Computed values

- ZnCdCaP₂ (P2₁/m): r2SCAN conventional cell volume 207.2 Å³, number of atoms in the cell 10
- La₄Si₂O (I4/mmm): r2SCAN conventional cell volume 375.9 Å³, number of formula units Z 2
- HoScCF2 (P3m1): r2SCAN conventional cell volume 65.75 Å³, number of formula units Z 1
- MoWSnS₆ (P3m1): rev-vdW-DF2 conventional cell volume 174.1 Å³, number of formula units Z 1, volume per atom 19.34 Å³
- GaAl3N2As2 (P3m1): PBEsol conventional cell volume 129.8 Å³, number of atoms in the cell 8
- WSe₂ (P6₃mc): rVV10 conventional cell volume 258.0 Å³, number of formula units Z 4
- GeO₂ (P4₃2₁2): PET-OMat-S (machine-learned potential) conventional cell volume 188.9 Å³, number of formula units Z 4
- MoCs₂O₄ (C2/m): PBE conventional cell volume (Z = 4) 682.9 Å³
- PdInSe2 (R-3m): r2SCAN conventional cell volume (hexagonal axes, 12 atoms) 250.6 Å³, volume per atom 20.88 Å³
- Eu₂KF₈ (C2/m): r2SCAN conventional cell volume 318.6 Å³, number of formula units Z 2
- In₃Hg (R-3m): r2SCAN conventional cell volume (hexagonal axes, 12 atoms) 314.5 Å³
- ZnNi₂Mn (Pmmm): PBE conventional cell volume 48.63 Å³, number of formula units Z 1
- hexagonal NiSe (P6₃/mmc): r2SCAN conventional cell volume (Z = 2) 60.78 Å³
- CaPdN (P42/mmc): r2SCAN conventional cell volume (6 atoms) 99.78 Å³
- Al₂GaScN₄ (Pmm2): mBEEF conventional cell volume 92.72 Å³, number of formula units Z 1, volume per atom 11.59 Å³
- Pd₆PtFe₇ (P4/mmm): EAM (force field) conventional cell volume (Z = 1) 185.9 Å³
- Ru₅W (P-62m): MACE-MPA-0 (machine-learned potential) conventional cell volume (Z = 1) 86.21 Å³
- GdLuTi4Ir4 (Cmmm): HSE06 conventional cell volume (20 atoms) 380.4 Å³
- HgPd₃O₆ (Cmmm): PBEsol conventional cell volume (20 atoms) 231.1 Å³
- WPdSr₂O₆ (Fm-3m): PET-OMat-S (machine-learned potential) conventional cell volume 549.2 Å³, number of formula units Z 4
- SrPd6Bi4 (P-6m2): r2SCAN conventional cell volume (11 atoms) 238.6 Å³
- Pb2CrO4 (I4/mmm): r2SCAN conventional cell volume 186.8 Å³, number of atoms in the cell 14
- Al₂ZnSe₄ (C2): PBEsol+D3 conventional cell volume 320.4 Å³, number of formula units Z 2
- WNbZr (Imma): PBEsol conventional cell volume (Z = 4) 225.2 Å³, volume per atom 18.77 Å³